Formula	Functional	E_f [eV per atom]
joséite-B (Bi₄Te₂S)	HSE06+D3(BJ)	-0.2